First-principles data

Y₇PdBr₁₂ (space group No. 148) / DFT-HSE06 / maximum absolute local magnetic moment on Y (atomic-sphere integration) 0.28 μB
Sr₃NiGe₂O₈ (space group No. 164) / DFT-HSE06 / maximum absolute local magnetic moment on Ni (atomic-sphere integration) 1.74 μB